Calculated properties

HSEsol gives KTi2TaO6 [P4mm] (remark: not the ground state) a net magnetic moment of 2.00 μB/formula unit.
optB86b-vdW gives tetradymite-type Hf2PTe2 a net magnetic moment of 0.00 μB/formula unit.
r2SCAN gives BaMnZnF6 [P312] a net magnetic moment of 5.00 μB/formula unit.
HSE06 predicts that SrB4O7 [P21212] has a net magnetic moment of 0.00 μB/formula unit.
r2SCAN predicts that Cs2SrBr2Cl2 [I4/mmm] has a net magnetic moment of 0.00 μB/formula unit.
r2SCAN+rVV10 gives orthorhombic nickel sulfide (NiS) [Pmma] a net magnetic moment of 0.00 μB/formula unit.
PBEsol gives Fe3Ni2 [C2/m] a net magnetic moment of 8.76 μB/formula unit.
PBE+U predicts that Eu5Co2C6 [R-3m] (remark: another spin order may be lower) has a net magnetic moment of 36.59 μB/formula unit.
r2SCAN+D4 predicts that orthorhombic SbOBr [Cmcm] has a net magnetic moment of 0.00 μB/formula unit.
r2SCAN+rVV10 predicts that cubic scandium tin boride (Sc3SnB) [Pm-3m] has a net magnetic moment of 0.00 μB/formula unit.
LDA predicts that tetragonal hafnium silicide (Hf2Si) [I4/mcm] has a net magnetic moment of 0.00 μB/formula unit.
optB88-vdW predicts that monoclinic magnesium copper cobalt oxide (MgCu2CoO4) [Pm] has a net magnetic moment of 0.00 μB/formula unit.
r2SCAN predicts that orthorhombic CaCdAsO5H [P212121] has a net magnetic moment of 0.00 μB/formula unit.
PBEsol gives Mn2NiGaN [P4/mmm] (remark: other calculations of this phase find no net moment) a net magnetic moment of 3.17 μB/formula unit.
r2SCAN predicts that hexagonal cadmium zirconium nitride (CdZr4N3) [P63/mmc] has a net magnetic moment of 0.00 μB/formula unit.
r2SCAN gives tetragonal zirconium niobium telluride (Zr4NbTe4) [I4/m] a net magnetic moment of 0.00 μB/formula unit.
HSE06+D3 predicts that orthorhombic MgBaTe2O7 [Ama2] has a net magnetic moment of 0.00 μB/formula unit.
r2SCAN+rVV10 predicts that tetragonal Cu-Ga compound CuGa4 [P4/mmm] has a net magnetic moment of 0.00 μB/formula unit.
r2SCAN predicts that orthorhombic Nb-Au-Ga compound NbAu5Ga2 [Pbam] has a net magnetic moment of 0.00 μB/formula unit.
optB86b-vdW predicts that triclinic Hg4BF5 [P1] has a net magnetic moment of 0.00 μB/formula unit.
r2SCAN predicts that monoclinic Ca-La-Fe compound CaLa4Fe [P21/m] has a net magnetic moment of 0.00 μB/formula unit.
WC predicts that orthorhombic tungsten vanadium oxide (WVO4) [Cmmm] has a net magnetic moment of 2.08 μB/formula unit.
r2SCAN predicts that orthorhombic barium cadmium oxide (BaCd2O3) [Immm] has a net magnetic moment of 0.00 μB/formula unit.
r2SCAN gives cubic Pt-Zn compound PtZn4 [P213] a net magnetic moment of 0.00 μB/formula unit.
r2SCAN predicts that L10 CuNi has a net magnetic moment of 0.37 μB/formula unit.
PBEsol predicts that LaRh3Ga2 [P6/mmm] has a net magnetic moment of 0.00 μB/formula unit.
r2SCAN gives rock-salt FeO a net magnetic moment of 4.0 μB/formula unit.
r2SCAN predicts that cubic osmium zirconium silicide (Os2ZrSi) [Fm-3m] has a net magnetic moment of 0.00 μB/formula unit.
r2SCAN+rVV10 gives La4SnAs2 [I-42d] a net magnetic moment of 0.6 μB/formula unit.
PBEsol gives cubic copper cadmium titanium oxide (Cu3CdTi4O12) [Im-3] (remark: in its own antiferromagnetic order) a net magnetic moment of 0.00 μB/formula unit.
r2SCAN predicts that tetragonal Sm-Pd-In compound Sm2Pd2In [P4/mbm] (remark: 4f moments left out) has a net magnetic moment of 0.00 μB/formula unit.
r2SCAN gives rhombohedral U-Co compound UCo5 [R-3m] a net magnetic moment of 4.91 μB/formula unit.